{"compound": "Zn2CdMg5O8", "space_group": "#123", "system": "at 5 GPa", "method": "GW (G0W0 from r2SCAN)", "theoretical minimum direct energy gap [eV]": 5.062}
{"compound": "Ta2Li2SeTe3", "space_group": "#156", "system": "at 1 GPa", "method": "r²SCAN", "theoretical minimum direct energy gap [eV]": 0.895}
{"compound": "Cd2GeSiAs4", "space_group": "#82", "method": "HSE", "theoretical minimum direct energy gap [eV]": 0.924}
{"compound": "SiC", "space_group": "#44", "system": "+1.6% biaxial strain in the (100) plane, other dimensions held", "lab value": "unstrained SiC (3C, F-43m): smallest direct gap 6.0 eV (298 K)", "method": "HSE", "theoretical minimum direct energy gap [eV]": 2.666}
{"compound": "ZrPbSe3", "space_group": "#62", "method": "HSE03", "theoretical minimum direct energy gap [eV]": 1.399}
{"compound": "Sr2GeO4", "space_group": "#139", "system": "+1.5% biaxial strain in the (001) plane, other dimensions held", "method": "r²SCAN", "theoretical minimum direct energy gap [eV]": 3.654}
{"compound": "Nb3TeI7", "space_group": "#156", "system": "-0.8% uniaxial strain along [11-20]", "method": "HSE06+D3(BJ)", "theoretical minimum direct energy gap [eV]": 1.181}
{"compound": "ScLuTe3", "space_group": "Cmc21", "method": "HSE06+D3(BJ)", "theoretical minimum direct energy gap [eV]": 1.032, "harmonic mean of the directional hole effective masses [m0]": 0.297}
{"compound": "Ga3In3P4Sb2", "space_group": "#156", "method": "HISS+SOC", "remark": "doubtful: the gap is so narrow that the bands may be crossed or inverted", "theoretical minimum direct energy gap [eV]": 0.027}
{"compound": "InGaCu2O4", "space_group": "#164", "method": "HSE", "theoretical minimum direct energy gap [eV]": 3.011}
{"compound": "palmierite-type Nb2Ba3O8", "system": "-0.5% biaxial strain in the (0001) plane", "method": "HSE", "theoretical minimum direct energy gap [eV]": 6.263}
{"compound": "Fr4Na4Te3Se", "space_group": "I4mm", "system": "+3% uniaxial strain along [110]", "method": "HISS", "theoretical minimum direct energy gap [eV]": 2.770, "strain energy Es [meV per atom]": 2.498, "uniaxial tensile stress (negative in compression) [GPa]": 0.671}
{"compound": "Ba3SSe2", "space_group": "#164", "system": "+2% biaxial strain in the (11-20) plane", "method": "evGW0@PBEsol", "theoretical minimum direct energy gap [eV]": 3.703}
{"compound": "SrGa2H6", "space_group": "R3m", "system": "on the lattice of RaGa2H6", "method": "GAM", "theoretical minimum direct energy gap [eV]": 1.992}
{"compound": "Al2B3N5", "space_group": "#160", "system": "-0.75% biaxial strain in the (0001) plane", "method": "DD-RSH-CAM", "theoretical minimum direct energy gap [eV]": 6.031}
{"compound": "Cu2KPO4", "space_group": "#121", "method": "GGA-PBEsol", "theoretical minimum direct energy gap [eV]": 0.626}